| compound | symmetry | method | result |
|---|---|---|---|
| trigonal Ca4YSb3 | P-31m | r2SCAN meta-GGA | volume of the unit cell 485.6 Å³; number of atoms in the cell 16 |
| cubic LaAs | F-43m | GGA-PBE | volume of the unit cell (8 atoms) 315.5 Å³; volume per atom 39.44 Å³ |
| cubic Mn4C | Pm-3m | BEEF-vdW | volume of the unit cell (Z = 1) 57.91 Å³ |
| Ca5Pd6Sn | Immm | r2SCAN meta-GGA | volume of the unit cell (Z = 2) 497.8 Å³ |